First-principles data

Task: estimate the hybrid DFT (HSE06) result for Rb₃Sr₂CeO₆ (space group C2/m, No. 12).
Answer: max. abs. magnetic moment per O atom (within atomic spheres) 0.23 μB

Task: estimate the hybrid DFT (HSE06) result for ScB₁₂H₁₂ (space group C2/c, No. 15).
Answer: max. abs. magnetic moment per Sc atom (within atomic spheres) 0.53 μB